{"formula": "Sr₂Pd₄AuGe₃", "sg": "P4̄m2", "xc": "r2SCAN", "cell volume V (10 atoms) [Å³]": 201.7}
{"formula": "Pb2ZrTiO6", "sg": "P4/mmm", "xc": "SevenNet-0 (machine-learned potential)", "cell volume V (10 atoms) [Å³]": 138.0}